r2SCAN predicts that Sr2Os3B5 (C2) has an electric field gradient Vzz at Sr of -8.80 ×10²¹ V/m², an EFG asymmetry (Sr) of 0.28, a modulus of the strontium nuclear quadrupole coupling e²Qq/h of 64.9 MHz and a highest nuclear quadrupole resonance frequency of strontium of 10.7 MHz. PET-OMat-S (machine-learned potential) gives InAl2Bi3 (Imm2) (remark: metallic, and in good metals electrons carry most of the heat; the lattice part leaves out scattering by electrons, so may be too high) a lowest zone-centre optic mode frequency (negative when imaginary) of 32.35 1/cm, an average κL at 300 K of 6.858 W/(m·K) and an isotopically pure lattice thermal conductivity κ_pure at 300 K, averaged over x, y and z of 6.861 W/(m·K). TM gives Y3TiRu4 (P4/mmm) an E_form of -0.30 eV/atom. r2SCAN predicts that Ca4IrGa12 (Im-3m) has a spectral reflectance R(λ) at 450 nm of 63 %, a spectral reflectance R(λ) at 550 nm of 61 %, a spectral reflectance R(λ) at 633 nm of 65 % and a spectral reflectance R(λ) at 650 nm of 67 %. r²SCAN+rVV10 predicts that cubic PbSe (111) covered by trigonal Si3N4 (10-10) has an ideal work of separation (W_sep) of 1.72 J/m2, a minimum atom–atom distance between film and substrate of 2.20 Å and an interface dipole Δ of 0.96 eV. HSE06 + SOC gives holes in tetragonal MoSi2 a Seebeck coefficient α for a doping density of 1e+18/cm³ at 300 K of 2 uV/K, a Seebeck coefficient α for a doping density of 1e+19/cm³ at 300 K of 2 uV/K, a Seebeck coefficient α for a doping density of 1e+20/cm³ at 300 K of 2 uV/K and a Seebeck coefficient α for a doping density of 1e+21/cm³ at 300 K of 3 uV/K. r2SCAN predicts that MnFe4N5 (Imm2) has an E_compound − E_competing phases of 32 meV per atom and a D(EF) of 0.30 per eV per atom. r2SCAN predicts that CaPdSeO6 (P312) (at 600 kelvin) has a median group speed of heat-carrying modes in the direction of poorest heat conduction of 1.9 km/s and a median phonon scattering time for heat-carrying modes in the direction of poorest heat conduction of 6.5 ps. PBEsol+DMFT predicts that Cr3CoAl4 (P4/mmm) has a maximum long-time d-shell magnetic moment in the paramagnetic phase of 2.782 Bohr magnetons and an instantaneous d-shell moment (maximum over sites) of 3.200 Bohr magnetons. r2SCAN predicts that LaAuSi2 (Cmcm) has a shear modulus of 53.3 GPa, an E-modulus of 136 GPa, a Poisson's ratio of 0.28, a density of 7.97 g/cm3, a bulk modulus −V(∂P/∂V) of 100 GPa and a universal elastic anisotropy (AU) of 0.22. HSE06 + SOC predicts that an AlGaSb (Al fraction 0.125)/AlSb heterostructure on In0.375Ga0.625Sb(001) has a conduction band lineup (AlSb measured from Al0.125Ga0.875Sb) of 0.522 eV, a valence band lineup (Al0.125Ga0.875Sb measured from AlSb) of 0.453 eV, a calculated bandgap of Al0.125Ga0.875Sb of 0.373 eV and a calculated bandgap of AlSb of 1.349 eV. r²SCAN + SOC gives holes in Cd4Te3Se (Pmm2) (remark: The undoped crystal's own electrons and holes change the coefficient by 10 μV/K or more up to 10¹⁸ per cm³ at 900 K, and the second set's often at heavier doping and lower temperature too. Those values hang on the gap, and on giving electrons and holes the same relaxation time. r2SCAN usually makes a gap too narrow. HSE06 gives these bands a gap of 1.16 eV) a peak τ-scaled power factor σS²/τ at 300 K of 6.0 ×10¹⁰ W/(m K² s), a peak τ-scaled power factor σS²/τ at 600 K of 16 ×10¹⁰ W/(m K² s) and a peak τ-scaled power factor σS²/τ at 900 K of 27 ×10¹⁰ W/(m K² s). r2SCAN gives Y3CuSiSe7 (P6_3) a powder SHG coefficient of 4.97 pm/V, a largest nonlinear optical coefficient d with fundamental and second harmonic polarised in the same direction of 9.10 pm/V and a Miller's ratio of 0.015 pm/V. HSE06 gives BaSr(SeO4)2 (R-3) an optical dielectric constant of 2.72, a refractive index (RI) of 1.65, an optical anisotropy Δn of 0.033, a below-bandgap Fresnel reflectance of 0.060 and an αel of 16.5 Å³ per formula unit. r²SCAN+rVV10 gives Ac3N3Br (R-3) an electric field gradient Vzz at Br of 2.73 ×10²¹ V/m², an EFG asymmetry (Br) of 0.00, a modulus of the bromine nuclear quadrupole coupling e²Qq/h of 20.4 MHz and a highest nuclear quadrupole resonance frequency of bromine of 10.2 MHz. r²SCAN+rVV10 gives Nd3MnBi5 (P6_3/mcm) a DOS at EF of 0.37 per eV per atom. r2SCAN gives Sc2HfZr (Pmm2) a N_3d(EF) of Sc in states/(eV·Sc atom) of 1.11, a N_5d(EF) of Hf in states/(eV·Hf atom) of 0.92 and a N_4d(EF) of Zr in states/(eV·Zr atom) of 0.95. HSE06 gives Zn2SnO4 (I4_1/amd) (at a pressure of 9 GPa) a calculated band-gap energy of 2.78 eV. r2SCAN gives ordered Mg0.5Cd0.25Zn0.25O (I-42m) (at 600 kelvin) a lattice thermal conductivity κL in the a direction of 12 W/(m·K), a lattice thermal conductivity κl in the b direction of 12 W/(m·K) and a lattice part of the thermal conductivity along c of 6.3 W/(m·K). PET-OMat-S (machine-learned potential) gives neutral H_i in PdAu (C2/m) (Au-rich limit, 36-atom supercell) a formation energy E_f of -0.10 eV. r2SCAN gives Zr6Co5Ru (Cmmm) a logarithmic derivative of the magnetic moment with respect to volume of 1.81 and a bulk modulus −V(∂P/∂V) of 141 GPa. r2SCAN predicts that GdPd2O4 (I4_1/a) has a per-atom electron population of the occupied Gd(5d) states of 1.1, an occupied Gd 5d band center relative to the Fermi level of -3.66 eV, a per-atom electron population of the occupied Gd(4f) states of 7.1, an occupied Gd 4f band center relative to the Fermi level of -2.91 eV, a per-atom electron population of the occupied Pd(4d) states of 8.4 and an occupied Pd 4d band center relative to the Fermi level of -2.81 eV. HSE06 gives AlGa3As3Sb (Cm) an E_form of -0.41 eV/atom. r2SCAN predicts that YScPt2Ga2 (P-3m1) has a phonon energy ħω below which 50% of the resistivity ρ(77 K) arises of 7.4 meV.